DFT results

Crystal & Space group & Case & experiment & Method & Result \\
\hline
YNiAl2 & #63 & - & - & the RPA on formation and cohesion (on PBEsol's orbitals) & formation energy E_f at the RPA level -0.66 eV atom⁻¹ \\
ThW2O8 & #87 & - & ThW2O8 (phase not stated): formation enthalpy = -710.8 kcal/mol & r²SCAN & formation energy from the elements -2.81 eV atom⁻¹ \\
BiSbSeTe2 & #6 & free-standing 2D crystal, 1 monolayer & - & PET-MAD-S 1.6+D3(BJ) (machine-learned potential) & cleavage energy Ecl 0.34 J m-2 \\
LiBiBa6N2 & #187 & - & - & GGA-PBEsol & calculated Eg 0.00 eV \\
Cd3SeTe2(100) surface & #119 & 4.5 Å slab & - & GGA-PBEsol & calculated minimum direct band gap 1.767 eV \\
Ga2ScN3 & I-4m2 & - & - & GGA-PBEsol & stiffness matrix element C13 138.6 GPa; stiffness matrix element C33 232.2 GPa; stiffness matrix element C44 71.12 GPa; Hill-averaged Poisson ratio 0.335; longitudinal sound velocity vl (polycrystalline) 7.060 km s⁻¹; aggregate shear-wave velocity VS 3.521 km s⁻¹ \\
CoFe2SnO6 & R3 & - & - & r²SCAN+U & energy difference ΔE = E(AFM) − E(FM) with both states in the same structure -123.7 meV per magnetic atom; change in ferromagnetic stabilization energy per 1% increase in volume 3.91 meV per magnetic atom; volume change on going from antiparallel to parallel spin order 0.87 %; moment magnitude with parallel spin alignment relative to that with antiparallel alignment 1.02 \\
fluorite-type PtSn2 & Fm-3m & - & - & PBEsol with the coupling to phonons & γ 3.16 mJ/(mol K²) \\